Computed values

NbO₂ (niobium(IV) oxide) (No. 88) by r2SCAN + spin-orbit coupling (remark: The undoped crystal's own electrons and holes change the coefficient by 10 μV/K or more up to 10¹⁹ per cm³ at 600 K and up to 10²⁰ at 900 K, and the second set's often at heavier doping and lower temperature too. Those values, of which some even have their sign reversed, hang on the gap, and on giving electrons and holes the same relaxation time. r2SCAN usually makes a gap too narrow. HSE06 gives these bands a gap of 1.27 eV) → undoped electrical conductivity over relaxation time along the a axis at room temperature 0.00038 ×10¹⁸ per Ω m s, undoped electrical conductivity over relaxation time along the a axis at 600 K 0.14 ×10¹⁸ per Ω m s, undoped electrical conductivity over relaxation time along the a axis at 900 K 1.2 ×10¹⁸ per Ω m s, ratio of c-axis electrical conductivity to relaxation time at room temperature without doping 0.00031 ×10¹⁸ per Ω m s, ratio of c-axis electrical conductivity to relaxation time at 600 K without doping 0.10 ×10¹⁸ per Ω m s, ratio of c-axis electrical conductivity to relaxation time at 900 K without doping 0.88 ×10¹⁸ per Ω m s
Ca2Bi2O7 (Imma) by r2SCAN + spin-orbit coupling (remark: The undoped crystal's own electrons and holes change the coefficient by 10 μV/K or more up to 10¹⁹ per cm³ at 900 K, and the second set's often at heavier doping and lower temperature too. Those values, of which some even have their sign reversed, hang on the gap, and on giving electrons and holes the same relaxation time. r2SCAN usually makes a gap too narrow. HSE06 gives these bands a gap of 1.93 eV) → undoped electrical conductivity over relaxation time along the a axis at 600 K 0.00051 ×10¹⁸ per Ω m s, undoped electrical conductivity over relaxation time along the a axis at 900 K 0.026 ×10¹⁸ per Ω m s, conductivity-to-relaxation-time ratio (undoped, b direction, 600 K) 0.00061 ×10¹⁸ per Ω m s, conductivity-to-relaxation-time ratio (undoped, b direction, 900 K) 0.030 ×10¹⁸ per Ω m s, ratio of c-axis electrical conductivity to relaxation time at 600 K without doping 0.00060 ×10¹⁸ per Ω m s, ratio of c-axis electrical conductivity to relaxation time at 900 K without doping 0.029 ×10¹⁸ per Ω m s
Ga5P3Se3 (Pmm2) by r2SCAN + spin-orbit coupling (remark: The undoped crystal's own electrons and holes change the coefficient by 10 μV/K or more up to 10¹⁸ per cm³ at 900 K, and the second set's often at heavier doping and lower temperature too. Those values hang on the gap, and on giving electrons and holes the same relaxation time. r2SCAN usually makes a gap too narrow. HSE06 gives these bands a gap of 1.58 eV) → undoped electrical conductivity over relaxation time along the a axis at 600 K 0.00029 ×10¹⁸ per Ω m s, undoped electrical conductivity over relaxation time along the a axis at 900 K 0.017 ×10¹⁸ per Ω m s, conductivity-to-relaxation-time ratio (undoped, b direction, 600 K) 8e-05 ×10¹⁸ per Ω m s, conductivity-to-relaxation-time ratio (undoped, b direction, 900 K) 0.0047 ×10¹⁸ per Ω m s, ratio of c-axis electrical conductivity to relaxation time at 600 K without doping 0.00013 ×10¹⁸ per Ω m s, ratio of c-axis electrical conductivity to relaxation time at 900 K without doping 0.0070 ×10¹⁸ per Ω m s
Ba2NBr (R-3m) by r2SCAN + spin-orbit coupling (remark: The undoped crystal's own electrons and holes change the coefficient by 10 μV/K or more up to 10¹⁸ per cm³ at 900 K, and the second set's often at heavier doping and lower temperature too. Those values hang on the gap, and on giving electrons and holes the same relaxation time. r2SCAN usually makes a gap too narrow. HSE06 gives these bands a gap of 1.90 eV) → undoped electrical conductivity over relaxation time at 900 K 0.011 ×10¹⁸ per Ω m s
Ag₂S₂SeSn (No. 36) by HSE06 + spin-orbit coupling → undoped electrical conductivity over relaxation time at 600 K 0.00024 ×10¹⁸ per Ω m s, undoped electrical conductivity over relaxation time at 900 K 0.013 ×10¹⁸ per Ω m s
GaGeSb (No. 164) by r2SCAN + spin-orbit coupling (remark: The undoped crystal's own electrons and holes change the coefficient by 10 μV/K or more up to 10²⁰ per cm³ at 300 K, up to 10²⁰ at 600 K and up to 10²⁰ at 900 K, and the second set's often at heavier doping and lower temperature too. Those values hang on the overlap, and on giving electrons and holes the same relaxation time. r2SCAN can close a real gap) → undoped electrical conductivity over relaxation time at room temperature 19 ×10¹⁸ per Ω m s, undoped electrical conductivity over relaxation time at 600 K 22 ×10¹⁸ per Ω m s, undoped electrical conductivity over relaxation time at 900 K 26 ×10¹⁸ per Ω m s
CuNaS₃Zr (No. 63) by HSE06 + spin-orbit coupling → undoped electrical conductivity over relaxation time at 900 K 0.0021 ×10¹⁸ per Ω m s
BaSr2Te3 (P-3m1) by r2SCAN + spin-orbit coupling → undoped electrical conductivity over relaxation time at 900 K 0.00016 ×10¹⁸ per Ω m s